Computed values

At the r²SCAN shifted to the HSE06 gap level, AgCuIn10S16 (space group P-4m2) shows a static refractive index n(0) of 2.59, a high-frequency dielectric constant ε∞ of 6.71, a refractive index n (λ = 589 nm) of 2.79, a birefringence in the long-wavelength limit of 0.000, a birefringence at 589 nm of 0.001 and an energy at which direct absorption first reaches 1 per micrometre of 2.16 eV. According to r²SCAN shifted to the HSE06 gap + spin-orbit coupling, tellurium (Te) (space group P63mc) has a static refractive index n(0) of 7.06, a high-frequency dielectric constant ε∞ of 49.8, a refractive index n (λ = 589 nm) of 4.04, a birefringence in the long-wavelength limit of 0.534, a birefringence at 589 nm of 1.204 and an energy at which direct absorption first reaches 1 per micrometre of 0.36 eV. Experimentally, Te (P3121) has a size of the birefringence of 1.45 (single crystal). Experimentally, Te (trigonal, P3121) has a refractive index of 4.8 (polycrystal, extrapolated to infinite wavelength) and an electronic permittivity of 39 (along c). At the r²SCAN+U shifted to the HSE06 gap level, Na3ScCr2O6 (space group C2/m) shows a static refractive index n(0) of 1.90, a high-frequency dielectric constant ε∞ of 3.62, a refractive index n (λ = 589 nm) of 1.94, a birefringence in the long-wavelength limit of 0.133, a birefringence at 589 nm of 0.146 and an Abbe value of 37. According to r²SCAN+rVV10 shifted to the HSE06 gap, Ta3SBr4Cl3 (space group P3m1) has a static refractive index n(0) of 2.52, a high-frequency dielectric constant ε∞ of 6.33, a refractive index n (λ = 589 nm) of 2.20, a birefringence in the long-wavelength limit of 0.391, a birefringence at 589 nm of 0.312 and an energy at which direct absorption first reaches 1 per micrometre of 1.71 eV.